First-principles data

At the r²SCAN level, Mn3PtAs2 in I-42d shows a B_0 of 89 GPa.

At the r2SCAN+U level, Cs3Tl2NpCl9 in P-3m1 shows a minimum Np–Cl interatomic distance of 2.61 Å, a minimum Tl–Cl interatomic distance of 2.94 Å and a minimum Cs–Cl interatomic distance of 3.55 Å.

According to r2SCAN+rVV10 shifted to the HSE06 gap, Rb2RuBr4F2 in C2/m has a computed blueshift of the absorption onset from the bandgap of 0.93 eV, an absorption threshold for vertical transitions at α = 10 μm⁻¹ of 3.34 eV, a 589 nm absorption coefficient due to k-conserving transitions of 0.00 per μm and an ideal solar cell efficiency η (thickness L = 0.5 μm, direct absorption) of 5.6 %.

At the r²SCAN level, Mg2Pt3As in R-3m (remark: metallic, and in good metals electrons carry most of the heat) shows a ratio of bulk modulus to shear modulus of 2.55, a longitudinal sound velocity v_L of 4.46 km/s, a S-wave velocity V_S of 2.26 km/s, an average sound velocity of 2.54 km/s, a Debye temperature of 295 K and a lower limit of lattice thermal conductivity of 0.76 W/m-K.

According to HSE, Rb2SnBr5Cl in I4mm has a volume per atom of 35.2 Å3/atom.

According to r2SCAN+rVV10 with HSE06 band edges, a face-centered cubic Al(100)/orthorhombic Bi2MoO6(110) stack (remark: this method failed a lab check: a barrier's change between two metals on one substrate) has a barrier height Φ_Bn of 0.00 eV and a barrier height Φ_Bp of 3.05 eV.

At the r2SCAN+U shifted to the HSE06 gap level, Bi2NiPtO6 in R3 shows a long-wavelength refractive index of 2.59, an ε_∞ of 6.73, a n at 589 nm of 2.76, a long-wavelength birefringence of 0.069, a birefringence at a wavelength of 589 nm of 0.098 and an absorption threshold for vertical transitions at α = 1 μm⁻¹ of 2.70 eV.

At the GGA-PBEsol level, Zr2FeGe in P21/m shows a lowest q = 0 optical phonon frequency ν_opt (minus sign if imaginary) of 102.5 cm^-1.

According to MACE-MPA-0 (machine-learned potential), Hf2MoAg in P4/mmm has a lowest q = 0 optical phonon frequency ν_opt (minus sign if imaginary) of 63.47 cm^-1.

At the r²SCAN level, Pt3BBi in C2/m shows a PDOS(E_F) of platinum 5d orbitals per eV per atom of Pt of 0.35, a PDOS(E_F) of boron 2p orbitals per eV per atom of B of 0.21, a PDOS(E_F) of bismuth 6s orbitals per eV per atom of Bi of 0.047 and a PDOS(E_F) of bismuth 6p orbitals per eV per atom of Bi of 0.52.

According to r2SCAN+rVV10, delafossite PtCoO2(0001) on a hexagonal BN(0001) substrate has a minimum atom–atom distance between film and substrate of 2.08 Å and an interface dipole Δ of 1.72 eV.

At the r2SCAN with spin–orbit coupling level, conduction electrons in ordered Mg0.5Zn0.5Se in Pmn2_1 shows a maximum power factor divided by relaxation time at room temperature of 1.7 ×10¹⁰ W/(m K² s), a maximum power factor divided by relaxation time at 600 K of 4.7 ×10¹⁰ W/(m K² s) and a maximum power factor divided by relaxation time at 900 K of 8.3 ×10¹⁰ W/(m K² s).

According to r2SCAN+rVV10, the (010) facet of CuPS in Pnma has a work function Φ of 5.30 eV.

At the r2SCAN+rVV10 with HSE06 band edges level, Tl(0001) on MgF2(110) (rutile structure) shows a barrier height Φ_Bn of 2.08 eV.

According to r²SCAN, LaZnAl3 in I4mm has an occupation n_5d per La atom of 2.4, a mean energy of the filled lanthanum 5d states measured from the Fermi level of -2.47 eV, an occupation n_4f per La atom of 0.2, a mean energy of the filled lanthanum 4f states measured from the Fermi level of -1.62 eV, an occupation n_3d per Zn atom of 9.9 and a mean energy of the filled zinc 3d states measured from the Fermi level of -8.00 eV.

At the LDA level, SnTi2Se6 in C2/m (remark: doubtful: it includes the strain energy of another functional's geometry) shows a formation energy from the elements of -0.80 eV/atom.

According to HSE, a Fe substitutional on Hf (FeHf) in melt-quenched amorphous Hf–Si–O (16.7 at.% Hf, 16.7 at.% Si and 66.7 at.% O) (mean over sites) (remark: this method missed its lab check; a learned potential made the glass) has a vertical (Franck–Condon) -2 → -1 transition level above the VBM of 2.15 eV, a vertical charge transition level below the CBM, charge -2 to -1 of 3.78 eV, a vertical (Franck–Condon) -3 → -2 transition level above the VBM of 4.47 eV and a vertical charge transition level below the CBM, charge -3 to -2 of 1.47 eV.

At the r²SCAN level, GdLuCu2O2Te2 in P4mm shows a volume per atom of 18.5 Å3/atom.

According to r²SCAN, LiMo2O5(AsO4) in Pmmn has a conduction-band Fröhlich electron–phonon coupling constant of 4.42, an e⁻ polaron binding energy of 309 meV and an averaged LO-phonon energy E_LO of 65 meV.

According to HSE, BiFeO4 in I4_1md has a computed band gap E_g of 0.97 eV.

According to r2SCAN+rVV10, Sr6PN2Cl3 in C2/m has an energy separation between the two highest valence bands of 0.00 eV.

At the PET-OMat-S (machine-learned potential) level, Sr2NiO2ClI in I4mm (remark: doubtful: it relaxed to a cell whose proportions differ from the given one's by over 8%) shows a volume per atom of 21.4 Å3/atom.

At the r²SCAN level, Nb6AuIn in F4_132 shows a shear modulus G of 54 GPa and a Young's modulus of elasticity of 147 GPa.

According to r2SCAN with spin–orbit coupling, valence-band holes in ordered Mg0.25Hg0.75Te in P-43m (remark: The undoped crystal's own electrons and holes change the coefficient by 10 μV/K or more up to 10¹⁸ per cm³ at 300 K, up to 10¹⁹ at 600 K and up to 10¹⁹ at 900 K, and the second set's often at heavier doping and lower temperature too. Those values, of which some even have their sign reversed, hang on the gap, and on giving electrons and holes the same relaxation time. r2SCAN usually makes a gap too narrow. HSE06 gives these bands a gap of 0.48 eV) has a thermoelectric power at 600 K and a carrier density of 1e+18 cm⁻³ of -66 μV/K, a thermoelectric power at 600 K and a carrier density of 1e+19 cm⁻³ of 284 μV/K, a thermoelectric power at 600 K and a carrier density of 1e+20 cm⁻³ of 177 μV/K and a thermoelectric power at 600 K and a carrier density of 1e+21 cm⁻³ of 63 μV/K.

According to r²SCAN, YCoIn5 in P4/mmm has an electronic density of states at the Fermi level N(E_F) of 0.32 per eV per atom.

According to HSEsol, layered perovskite Sr2RuO4 has a computed band gap E_g of 1.40 eV.

At the r²SCAN level, Ag2Au8Ge in P4/mmm shows a color coordinate L* of 87, a CIELAB a* of 5, a CIE 1976 b* coordinate of 16 and a CIE 1976 a,b chroma of 17.

At the r²SCAN level, EuNpP2 in R-3m shows an electric field gradient (EFG) V_zz at europium nuclei of -2.10 ×10²¹ V/m², an EFG asymmetry parameter η at the Eu site of 0.00, a Eu quadrupolar coupling magnitude of 45.8 MHz, a highest Eu NQR frequency of 13.7 MHz, an electric field gradient (EFG) V_zz at phosphorus nuclei of -0.60 ×10²¹ V/m² and an EFG asymmetry parameter η at the P site of 0.00.

According to PBEsol with spin–orbit coupling, NbTe3 in Cmcm has a Drude plasma frequency in the a direction of 4.1 eV, an ω_p (E ∥ b) of 1.6 eV and a plasma energy along the c axis of 2.4 eV.

At the r²SCAN level, Ce(PO4)Cl in C2/m shows a mean Bader effective charge Q_B of Ce of 2.50 e, a mean Bader effective charge Q_B of P of 3.89 e, a mean Bader effective charge Q_B of O of -1.45 e and a mean Bader effective charge Q_B of Cl of -0.57 e.

At the HSE level, Sr on Hf's site next to interstitial F in monoclinic HfO2 in P21/c (remark: Sr_Hf–F_i(-1) can rearrange into a lower defect; the host may rearrange around Sr_Hf–F_i(-1); Sr_Hf–F_i can rearrange into a lower defect; the host may rearrange around Sr_Hf(0); F_i can rearrange into a lower defect) shows a pairing energy ((Sr(Hf)–F(i))^- from Sr(Hf)^0 + F(i)^-, energy released on pairing) of 2.42 eV.

At the r2SCAN+rVV10 with HSE06 band edges level, a hexagonal PtSb(10-10)/orthorhombic GeS(100) stack (remark: this method failed a lab check: a barrier's change between two metals on one substrate) shows a barrier height Φ_Bn of 1.00 eV and a barrier height Φ_Bp of 0.69 eV.